Calculated properties

r2SCAN+U gives Ac4NiPdO8 [Cmmm, No. 65] a maximum local magnetic moment of 1.60 μ_B, a magnetic polarization J of 0.00 T and an energy advantage of parallel spin alignment over the best alternative arrangement of -30 meV per magnetic atom. r2SCAN gives CrFe2Pt [P4/mmm, No. 123] a maximum local magnetic moment of 3.21 μ_B, a magnetic polarization J of 0.43 T, an absolute DOS spin polarization at E_F of 72 % and an energy advantage of parallel spin alignment over the best alternative arrangement of -376 meV per magnetic atom.